First-principles data

1. MnIrCoAl [F-43m, #216]: PBEsol+DMFT maximum PM-phase persistent d-shell moment 3.441 Bohr magnetons, maximum instantaneous local moment of a d shell 3.629 Bohr magnetons
2. monoclinic germanium phosphide: r2SCAN+rVV10 shifted to the HSE06 gap calculated absorption onset energy minus bandgap 0.52 eV, lowest photon energy with direct absorption coefficient α_dir ≥ 10 μm⁻¹ 2.38 eV, direct absorption coefficient at 589 nm 6.9 per μm, ideal solar cell efficiency for a 0.5 μm thick absorber with direct absorption only 19.9 %